First-principles data

compound, space group, theory, result
rock-salt HgO, Fm-3m, r2SCAN meta-GGA, volume of the conventional unit cell (Z = 4) 115.9 Å³
AuCu₂PSe₄, "I-42m, #121", HSEsol, volume of the conventional unit cell 335.8 Å³; number of atoms in the cell 16
Al2SbBi, I-42d, MACE-MPA-0 (machine-learned potential), volume of the conventional unit cell 503.0 Å³; number of formula units Z 4
Ag₃NbTe₄, "P-43m, #215", r²SCAN+rVV10, volume of the conventional unit cell 254.4 Å³; number of formula units Z 1; volume per atom 31.80 Å³
AlTiO₃, "P3m1, #156", PBE+D3(BJ), volume of the conventional unit cell 53.48 Å³; number of formula units Z 1; volume per atom 10.70 Å³
NiMoO₃, "Pnma, #62", r²SCAN+U, volume of the conventional unit cell (20 atoms) 211.2 Å³
MnVFe₁₀, "C2/m, #12", PET-OMat-S (machine-learned potential), volume of the conventional unit cell (24 atoms) 275.3 Å³
NiAg7, Fm-3m, r2SCAN meta-GGA, volume of the conventional unit cell 524.9 Å³; number of formula units Z 4
PoTeSe₄, "P2/m, #10", rVV10, volume of the conventional unit cell (12 atoms) 352.9 Å³; volume per atom 29.41 Å³
L21 ScNi₂Al, -, DFT (PBEsol), volume of the conventional unit cell (16 atoms) 213.9 Å³; volume per atom 13.37 Å³
LaCu3Cr4O12, Im-3, r²SCAN+U, volume of the conventional unit cell (40 atoms) 392.4 Å³
NaPdCd2, Fm-3m, r2SCAN meta-GGA, volume of the conventional unit cell (Z = 4) 302.4 Å³; volume per atom 18.90 Å³
CaY2Au3, P4/mmm, r2SCAN meta-GGA, volume of the conventional unit cell 139.8 Å³; number of atoms in the cell 6
ScTa₃C₄, "Cmmm, #65", r2SCAN meta-GGA, volume of the conventional unit cell 181.0 Å³; number of formula units Z 2
Zr5SiBi3, P63/mcm, r2SCAN meta-GGA, volume of the conventional unit cell (Z = 2) 398.3 Å³; volume per atom 22.13 Å³
RbBaBiF6, P3, r2SCAN meta-GGA, volume of the conventional unit cell 155.0 Å³; number of formula units Z 1; volume per atom 17.22 Å³
GeSi5C6, Pmm2, DFT-LDA, volume of the conventional unit cell (Z = 1) 125.4 Å³; volume per atom 10.45 Å³
Li₂TlIn, "F-43m, #216", DFT (PBE), volume of the conventional unit cell 345.7 Å³; number of atoms in the cell 16
BaSrMg₂Ge₂, "P4mm, #99", r2SCAN meta-GGA, volume of the conventional unit cell (6 atoms) 165.4 Å³
KBa₄O₅, "Immm, #71", r²SCAN+rVV10, volume of the conventional unit cell (Z = 2) 411.2 Å³
Ni₃Cu₃Si₂, "Pmm2, #25", r2SCAN meta-GGA, volume of the conventional unit cell 87.76 Å³; number of atoms in the cell 8
ZB indium phosphide, -, optB88-vdW, volume of the conventional unit cell (8 atoms) 213.5 Å³
Zn5HgSiO8, Immm, r2SCAN meta-GGA, volume of the conventional unit cell 324.7 Å³; number of atoms in the cell 30; volume per atom 10.82 Å³
Ca₈Y, "I4/mmm, #139", r2SCAN meta-GGA, volume of the conventional unit cell 751.1 Å³; number of atoms in the cell 18; volume per atom 41.73 Å³
MgBeBr₄, "C2/m, #12", rev-vdW-DF2, volume of the conventional unit cell 626.6 Å³; number of formula units Z 4; volume per atom 26.11 Å³
beta-NaFeO2-type cadmium germanium nitride, -, r2SCAN meta-GGA, volume of the conventional unit cell (16 atoms) 209.9 Å³
Ag₈In, "I4/mmm, #139", r2SCAN meta-GGA, volume of the conventional unit cell (Z = 2) 319.7 Å³
PbLa₂O₄, "Cmcm, #63", r2SCAN meta-GGA, volume of the conventional unit cell 502.6 Å³; number of atoms in the cell 28
Cs₂SnBr₃I₃, "Fmm2, #42", PET-MAD-S 1.6 (machine-learned potential), volume of the conventional unit cell 1470 Å³; number of atoms in the cell 36
PbAs₂Te₄, "R-3m, #166", rVV10, "volume of the conventional unit cell (hexagonal axes, 21 atoms) 654.5 Å³"
B2 MnRh, -, MS2, volume of the conventional unit cell 27.40 Å³; number of atoms in the cell 2
InGaNAs, "P3m1, #156", PET-MAD-S 1.6 (machine-learned potential), volume of the conventional unit cell 75.81 Å³; number of formula units Z 1